DFT results

Crystal, Space group, Functional, Result
orthorhombic Ag2CdGeS4, Pna21, r2SCAN, conventional cell volume 737.9 Å³; number of formula units Z 4
WSi2, P6/mmm, SevenNet-0 (machine-learned potential), conventional cell volume 42.58 Å³; number of formula units Z 1
orthorhombic Cd2SeS, Pmc21, SevenNet-l3i5+D3(BJ) (machine-learned potential), conventional cell volume (8 atoms) 216.1 Å³
rhombohedral BaSrI4, R-3m, rev-vdW-DF2, "conventional cell volume (hexagonal axes, 18 atoms) 819.5 Å³"
monoclinic GeSi2, C2/m, GFN1-xTB (tight binding), conventional cell volume (Z = 4) 273.0 Å³; volume per atom 22.75 Å³
hexagonal HfAg2, P6/mmm, optB86b-vdW, conventional cell volume 54.39 Å³; number of atoms in the cell 3
Na4In3AsS8, R-3m, r2SCAN, conventional cell volume (hexagonal axes) 997.9 Å³; number of atoms in the cell 48
gamma-InSe, R3m, PBE+D3(BJ), conventional cell volume (hexagonal axes) 351.0 Å³; number of atoms in the cell 12; volume per atom 29.25 Å³
trigonal HfZr4S3Se7, P3m1, CHGNet 0.3.0+D3(BJ) (machine-learned potential), conventional cell volume 357.3 Å³; number of atoms in the cell 15
Cu4P6N12O, I-43m, MACE-MPA-0 (machine-learned potential), conventional cell volume (Z = 2) 514.8 Å³
NaBeFeO3, Cc, r²SCAN+U, conventional cell volume 256.3 Å³; number of formula units Z 4
trigonal CsFeMo2O8, P-3m1, r²SCAN+U, conventional cell volume (12 atoms) 227.9 Å³
trigonal Li4Mg2CS2, P-3m1, r²SCAN+rVV10, conventional cell volume (Z = 1) 129.2 Å³
trigonal Ga2AlN3, P3m1, PBEsol, conventional cell volume (Z = 1) 66.41 Å³
orthorhombic Pt4ZnAu3, Fmm2, r2SCAN, conventional cell volume (Z = 4) 508.8 Å³
Ba2CaMoO6, Fm-3m, LDA, conventional cell volume 565.5 Å³; number of atoms in the cell 40
NbMo, Cmme, vdW-DF, conventional cell volume (8 atoms) 139.1 Å³
monoclinic Sn2ZrGeS4Se4, C2, r2SCAN, conventional cell volume 720.3 Å³; number of formula units Z 2
Li5VO5, C2/m, PBEsol, conventional cell volume 191.1 Å³; number of atoms in the cell 22
cubic CuPtSb, F-43m, PBE, conventional cell volume 232.7 Å³; number of atoms in the cell 12
monoclinic Ga4Te3Se, Pm, PET-OMAD-S+D3(BJ) (machine-learned potential), conventional cell volume 213.4 Å³; number of atoms in the cell 8; volume per atom 26.67 Å³
trigonal SnAg2InBi, P3m1, r2SCAN, conventional cell volume (10 atoms) 255.0 Å³; volume per atom 25.50 Å³
TiP2O7, P21/c, r²SCAN+rVV10, conventional cell volume (Z = 4) 495.2 Å³; volume per atom 12.38 Å³
rocksalt UO, -, revTPSS, conventional cell volume 111.5 Å³; number of formula units Z 4